Calculated properties

Within r2SCAN meta-GGA, Ga₃Ni₇ (C2/m, no. 12) is found to have an atomic volume of 11.2 Å³ per atom.
Within r2SCAN + SOC, hole transport in Ba₂ClF₇Zn₂ (P2₁/m, no. 11) is found to have a thermopower S with 1e+18 carriers/cm³ at 300 K of 747 μV/K, a thermopower S with 1e+19 carriers/cm³ at 300 K of 548 μV/K, a thermopower S with 1e+20 carriers/cm³ at 300 K of 350 μV/K and a thermopower S with 1e+21 carriers/cm³ at 300 K of 159 μV/K.
SrCu2Ag3 (R3m) was studied in DFT (PBEsol), where its formation energy per atom equals 0.03 eV/atom.
Pt2AgGe4 (C2/m) was studied in r2SCAN meta-GGA, where its total DOS at the Fermi energy calculated with SOC equals 0.33 per eV per atom.
Within r2SCAN+rVV10, CsO₄PbTa (P2₁/m, no. 11) is found to have a zz component of the Ta electric-field-gradient tensor in its principal axis system of 10.8 ×10²¹ V/m², a Ta quadrupolar asymmetry parameter η_Q of 0.42, a Ta NQCC (absolute value) of 825 MHz and a position of the highest-frequency peak in the tantalum NQR spectrum of 173 MHz.
Within r2SCAN meta-GGA, ZrCuGeP (P4/nmm) is found to have a calculated energy band gap of 0.00 eV.
AcLaS₃SeTl₂ (Pm, no. 6) was studied in MACE-MPA-0 (machine-learned potential), where its compression modulus equals 31 GPa.
Within r2SCAN meta-GGA, MgNiN (P4/mmm) (remark: metallic, and in good metals electrons carry most of the heat) is found to have a bulk modulus divided by modulus of rigidity of 1.74, a longitudinal wave velocity of 7.27 km s⁻¹, a sound velocity v_T (shear mode) of 4.15 km s⁻¹, a mean sound velocity v_m of 4.61 km s⁻¹, a Debye temperature T_D of 608 K and a κ_L,min of 1.7 W/mK.
a-Ge₁₅S₄₀Te₂₉Se₁₆ was studied in r2SCAN+rVV10 (remark: a learned potential made the glass; its conductivities tend to be high), where its k_min(300 K) in the Cahill-Pohl model equals 0.27 W/mK, its high-temperature k_min from the Cahill model equals 0.28 W/mK, its longitudinal sound velocity v_l equals 2.32 km s⁻¹ and its transverse speed of sound equals 1.26 km s⁻¹.
TlCd(NO2)3 (R3) was studied in r2SCAN meta-GGA, where its zz component of the Tl electric-field-gradient tensor in its principal axis system equals -1.20 ×10²¹ V/m², its Tl quadrupolar asymmetry parameter η_Q equals 0.00, its zz component of the Cd electric-field-gradient tensor in its principal axis system equals -2.31 ×10²¹ V/m², its Cd quadrupolar asymmetry parameter η_Q equals 0.00, its zz component of the N electric-field-gradient tensor in its principal axis system equals -10.8 ×10²¹ V/m² and its N quadrupolar asymmetry parameter η_Q equals 0.29.
Within optB88-vdW, GaSiZr₆ (P6̄m2, no. 187) (remark: doubtful: it includes the strain energy of another functional's geometry) is found to have a formation energy per atom of -0.33 eV/atom.
The (110) facet of F₂LiRb (C2/c, no. 15) (terminated by Li over F, from the bulk band edges) was studied in r2SCAN meta-GGA, where its surface ionisation energy equals 7.24 eV.
Tl3PbCl5 (P41) was studied in r2SCAN+rVV10 and r2SCAN (remark: signs depend on the cell's orientation), where its piezoelectric constant e14 equals -0.08 C/m2, its piezoelectric constant e15 equals -0.32 C/m2, its piezoelectric constant e31 equals -0.05 C/m2 and its piezoelectric constant e33 equals -0.66 C/m2.
Within r2SCAN meta-GGA, HfTiO4 (I41/a) is found to have a maximum polar LO phonon wavenumber of 837 cm⁻¹.
A neutral vacant calcium site in Ca₂I₆Pb (P3̄1m, no. 162) (simulation box of 27 atoms) was studied in mBEEF, where its highest spin moment of any atom equals 0.119 μB.
Within DFT (PBEsol), Cu₂ZnSnSe₄ (copper zinc tin selenide) (I4̄2m, no. 121) ([110], [001] shear strain component = +4.5%) is found to have an elastic strain energy of 5.020 meV per atom and a shear stress of 1.580 GPa.
Interstitial H in amorphous Hf2Si2O5N2 was studied in HSE06 hybrid DFT (remark: this method missed its lab check in oxides; a learned potential made the glass; only 2 of 6 sites gave a value), where its std. dev. over sites, vertical level vs. VBM, 0 → +1 equals 0.50 eV.
Cl₆KPbPu (P4₂nm, no. 102) was studied in r2SCAN+rVV10, where its Pu–Cl nearest-neighbor distance equals 2.72 Å, its Pb–Cl nearest-neighbor distance equals 2.88 Å and its K–Cl nearest-neighbor distance equals 3.00 Å.
zeta-dimanganese nitride was studied in r2SCAN meta-GGA, where its axial thermal expansivity (1/a)(da/dT) at 300 K equals 11.9 ×10⁻⁶ K⁻¹, its thermal expansion coefficient along the b axis at 300 K equals 8.4 ×10⁻⁶ K⁻¹ and its axial thermal expansivity α_c at 300 K equals 19.3 ×10⁻⁶ K⁻¹.
In experiments on ZrCl4 (P2/c), the cohesive energy is 4.28 eV per atom (heats of formation) and the density is 2.8 g/cm³ (298 K). Within r2SCAN+rVV10, ZrCl₄ (zirconium chloride) (P2/c, no. 13) is found to have a ΔE_hull of 0.0 meV per atom, an atomisation energy per atom of 4.41 eV/atom and a D_calc of 2.85 g cm⁻³.
Ni₈PdY₃ (R3m, no. 160) was studied in r2SCAN + SOC, where its magnetocrystalline anisotropy energy equals -0.0082 meV per magnetic atom and its spin contribution to the magnetization equals 0.11 T.
Within r2SCAN meta-GGA, CoCr₂Mn (F4̄3m, no. 216) is found to have a Cr 3d electron count per atom (filled states) of 5.1, an occupied Cr 3d band centre relative to E_F of -2.17 eV, a Mn 3d electron count per atom (filled states) of 5.7, an occupied Mn 3d band centre relative to E_F of -2.62 eV, a Co 3d electron count per atom (filled states) of 7.8 and an occupied Co 3d band centre relative to E_F of -1.94 eV.
Within r2SCANh, As₁₆CP₁₆Si₁₅Zn₁₆ (C2, no. 5) is found to have a calculated energy band gap of 1.85 eV.
Within r2SCAN + SOC, BeCl₄In₂ (I4̄2m, no. 121) is found to have a valence-band spin splitting Δ_v of 0.00 meV and a CB spin splitting of 0.00 meV.